Simulation summary

Task: estimate the r2SCAN meta-GGA result for monoclinic Cu2Ag2Zn3 in C2/m.
Answer: principal EFG component V_zz at the Cu site -0.75 ×10²¹ V/m², (V_xx − V_yy)/V_zz at the Cu site 0.76, abs(C_Q) for Cu 4.00 MHz, Cu NQR frequency ν_NQR (highest line) 2.18 MHz, principal EFG component V_zz at the Ag site 2.67 ×10²¹ V/m² and (V_xx − V_yy)/V_zz at the Ag site 0.33